Simulation summary

MnP-type VAs [Pnma]
functional: GGA-PBE
unit cell volume (8 atoms): 123.1 Å³

rhombohedral In2Ga3P5 [R3m]
functional: GFN1-xTB (tight binding)
unit cell volume (hexagonal axes): 711.2 Å³
number of formula units Z: 3

PdPtH6 [R-3]
functional: r²SCAN
unit cell volume (hexagonal axes, 24 atoms): 204.8 Å³

monoclinic Ba2SrCdTe4 [P2/m]
functional: HSE
unit cell volume: 304.4 Å³
number of formula units Z: 1

orthorhombic BaSrSn2 [Amm2]
functional: r²SCAN
unit cell volume: 300.2 Å³
number of formula units Z: 2

orthorhombic MnPt2 [Immm]
functional: GGA-PBEsol
remark: not the ground state
unit cell volume (Z = 2): 85.80 Å³

triclinic Li2TiV2O6 [P-1]
functional: r2SCAN+U
unit cell volume (11 atoms): 108.9 Å³
volume per atom: 9.900 Å³

monoclinic Hg2SeTe [C2/m]
functional: GGA-PBEsol
unit cell volume: 405.3 Å³
number of formula units Z: 4
volume per atom: 25.33 Å³